Compound, Space group, Case, Method, Total magnetic moment per atom [μ_B/atom]
FeAuZn, P4/nmm, "(100) surface, 11.8 Å film", r2SCAN, 0.92
CaN, C2/m, -, r2SCAN, 0.00